DFT results

Formula & Symmetry & System & Theory & Average volume per atom [A^3/atom] \\
\hline
CsZnCuSe2 & Cmme & - & DFT-PBEsol & 26 \\
Cs2Li4BiSb & Pmm2 & - & r2SCAN+rVV10 & 32 \\
TiTaSi2 & P2/m & - & SG4 & 15 \\
K$_{2}$AlF$_{6}$ & P-3m1 & at p = 15 GPa & BEEF-vdW & 12 \\